DFT (r2SCAN) gives rocksalt mercuric selenide [Fm3̄m, #225] a stiffness matrix element C11 of 83.2 GPa, a stiffness matrix element C12 of 59.1 GPa and a stiffness matrix element C44 of 20.7 GPa. DFT (r2SCAN) gives triclinic C₂₀H₈Br₂Mn₂O₈S₂ [P1̄, #2] (remark: doubtful: it includes the strain energy of another functional's geometry) a formation enthalpy of -0.37 eV/atom. PET-OMAD-S (machine-learned potential) gives trigonal ordered In₀.₂₅Ga₀.₇₅P₀.₅As₀.₅ [P3m1, #156] a formation enthalpy of -0.29 eV/atom. DFT (r2SCAN) gives half-Heusler ScPtSb [F4̄3m, #216] an energy above hull (E_hull) of 0.0 meV per atom, a cohesive energy of the solid of 5.39 eV/atom, a density of 9.38 g/cm^3 and a formation energy with SOC of -1.291 eV/atom. DFT (r2SCAN) gives monoclinic aluminum ruthenium oxide Al₂RuO₅ [C2/c, #15] a calculated band gap of 0.49 eV. hybrid DFT (HSE06) predicts that the (110) surface of La5Si3N9 [Cmce] (ending in half a plane of La4N4 over La, from the bulk band edges) has a surface EA of 0.36 eV. r2SCAN+rVV10 gives rhombohedral lithium yttrium zinc phosphide Li₄YZnP₃ [R3m, #160] a volume per atom of 15.9 Å3/atom. r2SCAN+rVV10 gives amorphous Ga22Se78 (remark: a learned potential made the glass; its conductivities tend to be high) a minimum thermal conductivity κ_min at room temperature from the Cahill model of 0.29 W m⁻¹ K⁻¹, a glass-limit thermal conductivity from Cahill's formula for T ≫ ΘD of 0.29 W m⁻¹ K⁻¹, a longitudinal elastic wave speed of 2.37 km s⁻¹ and a transverse speed of sound of 1.28 km s⁻¹. r2SCAN+rVV10 gives CdI2-type palladium ditelluride a DOS at the Fermi level of 0.47 per eV per atom. r2SCANh predicts that hexagonal RbHf₆O₂(CN₂)₃F₁₅ [P6̄m2, #187] has a calculated minimum direct band gap of 4.60 eV and a density of 5.04 g/cm^3. r2SCAN+U predicts that monoclinic barium copper fluoride Ba₂CuF₆ [C2/m, #12] has a ⟨q_Bader⟩(Ba) of 1.73 e, a ⟨q_Bader⟩(Cu) of 1.41 e and a ⟨q_Bader⟩(F) of -0.81 e. DFT (r2SCAN) predicts that tetragonal ordered Hf₀.₂Zr₀.₈C [I4/mmm, #139] has a formation enthalpy of -1.02 eV/atom. DFT (r2SCAN) gives tetragonal Ba-Pd-Pt-Al compound Ba₂PdPt₃Al₄ [P4̄m2, #115] a formation enthalpy of -0.91 eV/atom. DFT (r2SCAN) gives orthorhombic scandium hafnium nitride ScHf₂N [Immm, #71] a total magnetic moment per atom of 0.00 Bohr magnetons per atom. DFT (r2SCAN) gives tetragonal lanthanum platinum indium antimonide La₂Pt₄InSb₃ [P4̄m2, #115] a (ρλ)_max (worst transport axis) of 26.5 ×10⁻¹⁶ Ω m². DFT (r2SCAN) predicts that trigonal francium potassium cadmium fluoride Fr₃KCd₂F₉ [P3̄m1, #164] has a PDOS(EF) of cadmium 4d orbitals per eV per atom of Cd of 0.41 and a PDOS(EF) of fluorine 2p orbitals per eV per atom of F of 0.37. r2SCAN+rVV10 predicts that LaPd₃(100) deposited on ScSb(100) has a work of separation of 3.02 J m⁻², a shortest nearest-neighbour distance across the interface of 2.78 Å and a ΔΦ (LaPd₃ relative to ScSb) of 0.55 eV. r2SCAN+rVV10 gives cubic strontium gold arsenide Sr₂AuAs [Fm3̄m, #225] a specific heat capacity at constant volume cV (T = 298 K) of 0.219 J/g·K. revTPSS predicts that TaRu5Al4 [P4/mmm] has a formation enthalpy of -0.64 eV/atom. r2SCAN and r2SCAN+rVV10 predicts that monoclinic ordered AgGaTe₀.₅Se₁.₅ [C2, #5] (remark: signs depend on the cell's orientation) has a linear electro-optic coefficient r32 of -4.08 pm/V, a linear electro-optic coefficient r43 of -4.00 pm/V, a linear electro-optic coefficient r63 of -3.17 pm/V, a linear electro-optic coefficient r52 of -3.07 pm/V, a linear electro-optic coefficient r41 of -2.83 pm/V and a linear electro-optic coefficient r12 of 2.82 pm/V. r2SCAN+U predicts that tetragonal Sr₄Mn₃O₈Cl₂ [I4/mmm, #139] has a total magnetic moment per atom of 0.00 Bohr magnetons per atom. DFT (r2SCAN) predicts that orthorhombic vanadium aluminum germanide V₁₂Al₃Ge [Pmmm, #47] has a free-carrier plasma frequency of 1.74 eV, a r.m.s. Fermi speed of 1.25 ×10⁵ m/s, a ρλ of 22.3 ×10⁻¹⁶ Ω m², a smallest principal plasma frequency of 1.68 eV, a largest intraband plasma frequency of 1.84 eV and a ρλ product along the best axis of 20.6 ×10⁻¹⁶ Ω m². OFR2 predicts that cubic scandium zirconium nitride ScZr₃N [Pm3̄m, #221] has a DOS within ~0.2 eV of EF of 0.922 states/eV per atom. DFT (r2SCAN) gives La2Ag3 [I4/mmm] a free-carrier plasma frequency of 3.67 eV, a r.m.s. Fermi speed of 4.06 ×10⁵ m/s, a ρλ of 16.4 ×10⁻¹⁶ Ω m², a smallest principal plasma frequency of 3.16 eV, a largest intraband plasma frequency of 3.90 eV and a ρλ product along the best axis of 14.6 ×10⁻¹⁶ Ω m².